Calculated properties

WC run on Cs2TaOBrF4 (I4mm, #107) finished: unit cell volume = 422.9 Å³, number of atoms in the cell = 18
r2SCAN meta-GGA run on SnTa2O6 (C2/c) finished: unit cell volume (36 atoms) = 467.6 Å³
r2SCAN meta-GGA run on Mg3Si4(BF4)6F16 (C2, #5) finished: volume of the unit cell (106 atoms) = 1464 Å³, volume per atom = 13.81 Å³
r2SCAN meta-GGA run on RuCuGaAl (F-43m) finished: unit-cell volume (16 atoms) = 211.2 Å³
MACE-MPA-0 (machine-learned potential) run on Fe2CoNi (Pmmm, #47) finished: unit cell volume = 45.91 Å³, number of atoms in the cell = 4
PET-MAD-S 1.6+D3(BJ) (machine-learned potential) run on Ge5SiN8 (R-3m, #166) finished: unit cell volume (hexagonal axes) = 398.2 Å³, number of formula units Z = 3, volume per atom = 9.480 Å³
optB86b-vdW run on Co2FeGa (Fm-3m) finished: volume of the unit cell (Z = 4) = 182.9 Å³, volume per atom = 11.43 Å³
MACE-MPA-0 (machine-learned potential) run on Ta3Rh5 (Cmmm, #65) finished: unit-cell volume (16 atoms) = 247.4 Å³, volume per atom = 15.46 Å³
r2SCAN+rVV10 run on AgInTeSe (Pna21, #33) finished: cell volume (16 atoms) = 486.2 Å³
r2SCAN meta-GGA run on fassinaite (Pb2(CO3)(S2O3)) finished: cell volume V (44 atoms) = 661.8 Å³
DFT (PBEsol) run on Y3ZnGa3Ge2 (P-62m, #189) finished: unit-cell volume (Z = 1) = 174.9 Å³
PET-OMat-S (machine-learned potential) run on SrZrSO6 (P312, #149) finished: unit-cell volume (9 atoms) = 121.1 Å³
r2SCAN+rVV10 run on Mg2CdSe3 (Cc) finished: unit cell volume = 641.3 Å³, number of formula units Z = 4, volume per atom = 26.72 Å³
r2SCAN meta-GGA run on MgP2 (C2/c, #15) finished: cell volume (48 atoms) = 1065 Å³
DFT (PBEsol) run on Ga3P2As (F222, #22) finished: volume of the unit cell = 513.3 Å³, number of formula units Z = 4, volume per atom = 21.39 Å³
optB88-vdW run on AlOCl (Pmmn, #59) finished: cell volume V (Z = 2) = 90.88 Å³